{"compound": "CaYTe2", "space_group": "P-3m1, #164", "method": "vdW-DF-cx", "unit cell volume (12 atoms) [Å³]": 355.0}
{"compound": "NH4Ho(SO4)2·H2O", "space_group": "P21/c, #14", "method": "DFT (r2SCAN)", "volume of the conventional unit cell [Å³]": 755.4, "number of formula units Z": 4, "volume per atom [Å³]": 9.940}
{"compound": "L12 SnNi3", "method": "DFT (LDA)", "conventional cell volume [Å³]": 48.46, "number of formula units Z": 1}
{"compound": "Cd2SeTe", "space_group": "P3m1, #156", "method": "RPBE", "cell volume V [Å³]": 272.7, "number of formula units Z": 2, "volume per atom [Å³]": 34.09}
{"compound": "wolframite-type ScNbO4", "method": "DFT (PBEsol)", "unit-cell volume (12 atoms) [Å³]": 138.1}
{"compound": "Sr2YCu3O7", "space_group": "Pmmm", "method": "DFT (r2SCAN)", "unit cell volume (13 atoms) [Å³]": 161.5, "volume per atom [Å³]": 12.42}
{"compound": "Cd5S3Se2", "space_group": "Immm, #71", "method": "PET-MAD-S 1.6 (machine-learned potential)", "unit cell volume [Å³]": 425.3, "number of formula units Z": 2, "volume per atom [Å³]": 21.27}
{"compound": "TiAgZnIn", "space_group": "P4mm, #99", "method": "DFT (r2SCAN)", "cell volume [Å³]": 69.31, "number of formula units Z": 1}
{"compound": "Cu5NiO8", "space_group": "R-3m, #166", "method": "MACE-MPA-0 (machine-learned potential)", "unit-cell volume (hexagonal axes, Z = 3) [Å³]": 429.9, "volume per atom [Å³]": 10.24}
{"compound": "AlNbBi2Cl2", "space_group": "P2/m, #10", "method": "r2SCAN+rVV10", "unit cell volume (6 atoms) [Å³]": 151.4}
{"compound": "Cd2UO5", "space_group": "C2/c, #15", "method": "DFT (r2SCAN)", "unit cell volume (Z = 4) [Å³]": 468.5}
{"compound": "Hf3Si3N8", "space_group": "R3, #146", "method": "DFT (PBEsol)", "volume of the unit cell (hexagonal axes) [Å³]": 485.3, "number of atoms in the cell": 42, "volume per atom [Å³]": 11.55}
{"compound": "SrMo2Ge2C", "space_group": "P4/mmm", "method": "DFT (PBEsol)", "cell volume (6 atoms) [Å³]": 101.0}
{"compound": "Mg3AsI3", "space_group": "P-3m1, #164", "method": "DFT (r2SCAN)", "cell volume [Å³]": 434.0, "number of atoms in the cell": 14}
{"compound": "LiAgS", "space_group": "C2/m, #12", "method": "r2SCAN+rVV10", "conventional cell volume (36 atoms) [Å³]": 622.8}
{"compound": "Ca2GaPbN", "space_group": "P21/m, #11", "method": "DFT (r2SCAN)", "unit-cell volume [Å³]": 224.7, "number of formula units Z": 2}